Calculated properties

We ran r2SCAN+rVV10 on C13H9CoN5O5 (C2/c) and found that its V_zz(Co) is 13.1 ×10²¹ V/m², its asymmetry parameter of the electric field gradient at Co is 0.27, its unsigned quadrupole coupling constant (QCC) of Co is 133 MHz and its highest nuclear quadrupole resonance frequency of cobalt is 28.3 MHz.

When In2Nb3Se4S2 (P-6m2, No. 187) is calculated with r2SCAN+rVV10, the V_zz(In) is 3.73 ×10²¹ V/m², the asymmetry parameter of the electric field gradient at In is 0.00, the unsigned quadrupole coupling constant (QCC) of In is 69.6 MHz, the highest nuclear quadrupole resonance frequency of indium is 11.6 MHz, the V_zz(S) is 0.80 ×10²¹ V/m² and the asymmetry parameter of the electric field gradient at S is 0.00.

We ran r²SCAN on BaRh2In2 (Fddd, No. 70) and found that its V_zz(Ba) is -10.3 ×10²¹ V/m², its asymmetry parameter of the electric field gradient at Ba is 0.75, its unsigned quadrupole coupling constant (QCC) of Ba is 58.6 MHz, its highest nuclear quadrupole resonance frequency of barium is 31.9 MHz, its V_zz(Rh) is 6.86 ×10²¹ V/m² and its asymmetry parameter of the electric field gradient at Rh is 0.25.

When LaAu3(CN)6·3H2O (P6_3/mcm, No. 193) is calculated with r2SCAN+rVV10, the V_zz(La) is 2.94 ×10²¹ V/m², the asymmetry parameter of the electric field gradient at La is 0.00, the unsigned quadrupole coupling constant (QCC) of La is 14.6 MHz, the highest nuclear quadrupole resonance frequency of lanthanum is 3.13 MHz and the asymmetry parameter of the electric field gradient at C is 0.06.

We ran r²SCAN on KCoNpS3 (P2_1/m, No. 11) and found that its V_zz(K) is -0.78 ×10²¹ V/m², its asymmetry parameter of the electric field gradient at K is 0.05, its unsigned quadrupole coupling constant (QCC) of K is 1.14 MHz, its highest nuclear quadrupole resonance frequency of potassium is 0.568 MHz, its V_zz(Co) is -3.26 ×10²¹ V/m² and its asymmetry parameter of the electric field gradient at Co is 0.23.

When LaCo2SnN (Cmcm, No. 63) is calculated with r²SCAN, the V_zz(La) is -8.84 ×10²¹ V/m², the asymmetry parameter of the electric field gradient at La is 0.08, the unsigned quadrupole coupling constant (QCC) of La is 44.0 MHz, the highest nuclear quadrupole resonance frequency of lanthanum is 9.43 MHz, the V_zz(Co) is 5.18 ×10²¹ V/m² and the asymmetry parameter of the electric field gradient at Co is 0.01.

We ran r²SCAN on Y4Pd12Al (Im-3m, No. 229) and found that its V_zz(Y) is -0.51 ×10²¹ V/m², its asymmetry parameter of the electric field gradient at Y is 0.00 and its V_zz(Al) is 0.00 ×10²¹ V/m².

When TlFeIrO6 (P312) is calculated with r2SCAN+U, the V_zz(Tl) is 4.08 ×10²¹ V/m², the asymmetry parameter of the electric field gradient at Tl is 0.49, the V_zz(Fe) is 2.01 ×10²¹ V/m², the asymmetry parameter of the electric field gradient at Fe is 0.23, the V_zz(O) is 7.56 ×10²¹ V/m² and the asymmetry parameter of the electric field gradient at O is 0.77.